Computed values

At the DFT (r2SCAN) level, Y2Pd4GaSn3 (P-4m2) shows a volume-normalised absorption cross-section of a small spherical particle in water over 400–700 nm of 26 μm²/μm³ and a volume-normalised absorption cross-section of a small spherical particle in water over 700–1350 nm of 6.4 μm²/μm³.
According to DFT (r2SCAN), Y3CSe2 (Immm) has a volume-normalised absorption cross-section of a small spherical particle in water over 400–700 nm of 11 μm²/μm³ and a volume-normalised absorption cross-section of a small spherical particle in water over 700–1350 nm of 16 μm²/μm³.
At the DFT (r2SCAN) level, Sr2Cu3Al6 (P-62m) shows a volume-normalised absorption cross-section of a small spherical particle in water over 400–700 nm of 18 μm²/μm³ and a volume-normalised absorption cross-section of a small spherical particle in water over 700–1350 nm of 4.1 μm²/μm³.
According to DFT (r2SCAN), ScIr2Zn (P4/mmm) has a volume-normalised absorption cross-section of a small spherical particle in water over 400–700 nm of 16 μm²/μm³ and a volume-normalised absorption cross-section of a small spherical particle in water over 700–1350 nm of 7.4 μm²/μm³.